We ran GGA-PBEsol on magnesium sulfide (space group #186) and found that its unit cell volume (Z = 8) is 360.5 Å³.

We ran LDA on magnesium metaphosphate (space group #15) and found that its unit cell volume is 398.2 Å³, its number of formula units Z is 4 and its volume per atom is 11.06 Å³.

We ran r²SCAN on Co$_2$PdPtNi$_8$ intermetallic (space group #12) and found that its unit cell volume (24 atoms) is 275.1 Å³.

We ran r²SCAN on Hf$_2$TiFe$_3$ intermetallic (space group #123) and found that its unit cell volume (6 atoms) is 87.12 Å³ and its volume per atom is 14.52 Å³.

We ran r²SCAN on AlB2-type NbB2 (space group P6/mmm) and found that its unit cell volume is 27.69 Å³ and its number of formula units Z is 1.

When VCl$_2$I$_2$ (space group #65) is calculated with rev-vdW-DF2, the unit cell volume (10 atoms) is 281.7 Å³ and the volume per atom is 28.17 Å³.

We ran SevenNet-l3i5 (machine-learned potential) on PbSb2O6-type SrSb2O6 (space group P-31m) and found that its unit cell volume (9 atoms) is 135.4 Å³.

We ran revPBE on B33 ZrNi (space group Cmcm) and found that its unit cell volume (Z = 4) is 136.6 Å³ and its volume per atom is 17.08 Å³.

When LaSc2In3 (space group P4/mmm) is calculated with r²SCAN, the unit cell volume is 150.1 Å³, the number of formula units Z is 1 and the volume per atom is 25.02 Å³.

When wurtzite zinc sulfide is calculated with GGA-PBEsol, the unit cell volume (Z = 2) is 77.08 Å³.

When MgZn3O4 (space group Cm) is calculated with r²SCAN, the unit cell volume (16 atoms) is 189.0 Å³.

We ran optPBE-vdW on c-silicon and found that its unit cell volume is 164.8 Å³ and its number of atoms in the cell is 8.